Computed values

* KGeSb [No. 160], temperature: 300, bands: hse06, carriers: electrons, doping: 19: AMSET without the carriers' screening of phonons (r2SCAN's bands fitted to HSE06's, with spin-orbit coupling) Seebeck coefficient with 10¹⁹ electrons per cm³ at 300 K by AMSET -296 μV/K, peak power factor with electrons at 300 K by AMSET 38.5 μW/(cm K²), peak power factor with electrons at 300 K by AMSET along the best axis 48.9 μW/(cm K²), ratio of the best axis's peak power factor with electrons at 300 K by AMSET to the worst axis's at that doping 2.8, peak figure of merit with electrons at 300 K for an assumed lattice 0.74